Calculated properties

At the DFT (r2SCAN) level, Pa3Tc2CoSn3 in P-62m shows a net magnetic moment of 0.0 μB per atom.
According to PBEsol + spin-orbit coupling, B11 TiAu in P4/nmm, no. 129 has a resistivity at 300 K (a) of 14 μΩ cm and a resistivity at 300 K (c) of 38 μΩ cm.
According to DFT (r2SCAN), chalcopyrite cadmium silicon arsenide has a mean linear thermal expansion (100 K) of 2.4 ppm/K, a mean linear thermal expansion (200 K) of 4.9 ppm/K, a mean linear thermal expansion (300 K) of 5.9 ppm/K, a mean linear thermal expansion (400 K) of 6.2 ppm/K, a mean linear thermal expansion (500 K) of 6.4 ppm/K and a mean linear thermal expansion (700 K) of 6.6 ppm/K.
According to HISS, a (112̄0)-oriented ordered Hg₀.₂₅Zn₀.₇₅Se surface in P3m1, no. 156 (d_slab = 8.1 Å) (remark: doubtful: it includes the strain energy of another functional's geometry) has a surface energy of 0.3 J/m².